DFT results

crystal, symmetry, theory, ΔSO [eV], spin splitting of the valence band [meV], VB spin-splitting coefficient α [eV Å], conduction-band spin splitting [meV], spin-splitting coefficient αCB [eV Å]
trigonal KNa2RhH6, P-3m1, r2SCAN + SOC, 0.21, 0.00, 0.00, 0.00, 0.00